Within r2SCAN+rVV10 with HSE06 band edges, I4/mmm Bi2O2Se(112) on P42/n Ag4SiO4(111) is found to have a valence offset (film less substrate) of 0.201 eV.

The F_O defect in ilmenite-type ZnGeO3 (R-3) was studied in r2SCAN with HSE06 band edges, where its transition level above valence band (+1/0) equals 4.40 eV and its transition level below conduction band (+1/0) equals 0.02 eV.

hexagonal HfB2 (11-20) on tetragonal WO3 (001) was studied in r2SCAN+rVV10, where its shortest distance across equals 1.42 Å and its interface dipole equals -1.53 eV.

tetragonal Na2CaP4O12 (P4/nbm) (at a temperature of 300 K) was studied in DFT-r2SCAN, where its lattice thermal conductivity within one 100 nm grain (c) equals 2.4 W/(m K).

Within r2SCAN+rVV10, monoclinic SnGe2S6 (C2/c) is found to have a bulk over shear modulus of 1.60, a longitudinal sound speed of 3.68 km/s, a transverse sound speed of 2.15 km/s, a mean sound speed of 2.38 km/s, a Debye temperature of 245 K and a minimum lattice thermal conductivity of 0.53 W/(m K).

tetragonal ordered Mg0.5Cd0.5Se (P-4m2) was studied in r2SCAN+rVV10, where its bulk modulus equals 52 GPa.

tetragonal intermetallic MgGa3 (P4/mmm) was studied in DFT-PBEsol, where its energy of formation equals -0.10 eV/atom.

marcasite-type RuP2 (Pnnm) was studied in DFT-r2SCAN, where its vibrational free energy (50 K) equals 57 meV/atom, its vibrational free energy (100 K) equals 56 meV/atom, its vibrational free energy (200 K) equals 49 meV/atom, its vibrational free energy (298 K) equals 33 meV/atom, its vibrational free energy (600 K) equals -53 meV/atom and its vibrational free energy (1000 K) equals -225 meV/atom.